cubic SrHfO3 / PBE / cell volume 70.88 Å³ / number of formula units Z 1
MgCdZn2S4 in Pm / PBE / unit cell volume (8 atoms) 178.0 Å³
CaBi2S2O2 in Cm / LDA / volume of the conventional unit cell (Z = 2) 303.9 Å³
simple cubic Sb / r2SCAN / volume of the conventional unit cell (1 atom) 29.42 Å³
Ba2RhH4 in I4/mmm / r²SCAN+rVV10 / cell volume (Z = 2) 251.9 Å³
ZrZn2In in P4/mmm / MACE-MPA-0 (machine-learned potential) / volume of the unit cell (Z = 1) 73.78 Å³
Y6LuScO2 in Fm-3m / rMS-RPBEl / unit cell volume (40 atoms) 956.1 Å³ / volume per atom 23.90 Å³
In2AlBAs4 in Cm / r2SCAN / unit-cell volume 367.5 Å³ / number of formula units Z 2 / volume per atom 22.97 Å³
HfSnTi2O8 in C2 / PBE / cell volume 263.6 Å³ / number of formula units Z 2 / volume per atom 10.98 Å³
Ca2GeO4 in Pbca / r2SCAN / volume of the unit cell (Z = 4) 326.5 Å³
KLiS in P4/nmm / r2SCAN / unit cell volume 129.2 Å³ / number of formula units Z 2
CuRu2O6 in P42/mnm / r2SCAN / volume of the conventional unit cell (Z = 2) 184.9 Å³ / volume per atom 10.27 Å³
ZrMoGe in Pnma / PET-MAD-S 1.6 (machine-learned potential) / unit cell volume (Z = 4) 210.8 Å³
antiperovskite Mg3NAs / vdW-DF / unit-cell volume (Z = 1) 79.62 Å³ / volume per atom 15.92 Å³
Ba2VBr6 in P21/c / r²SCAN+U+rVV10 / unit cell volume (Z = 2) 567.9 Å³ / volume per atom 31.55 Å³
BaAg2GeSe4 in I-42m / PBEsol / unit cell volume (16 atoms) 413.4 Å³ / volume per atom 25.84 Å³